Crystal & Space group & Functional & Unit cell volume (hexagonal axes, Z = 3) [Å³] \\
\hline
AsSeCl & R3m & vdW-DF & 251.4 \\